DFT results

At the r2SCAN level, an Al_i center in Zr4GaN3 in P63/mmc, No. 194 (remark: with one Ga atom pushed out of its site) shows a voltage on addition of one Al atom of -0.07 V and a V(host + one Al atom) − V(host) of 9.4 Å3.